Computed values

formula  space group  case  theory  remark  S (300 K, doping 1e+18 cm⁻³) [μV/K]  S (300 K, doping 1e+19 cm⁻³) [μV/K]  S (300 K, doping 1e+20 cm⁻³) [μV/K]  S (300 K, doping 1e+21 cm⁻³) [μV/K]
Mg3Ta2O8  C2/c, monoclinic  electrons  r2SCAN + spin-orbit coupling  The electrons are so heavy that they may hop rather than move in bands, which the calculation assumes  -766  -568  -369  -171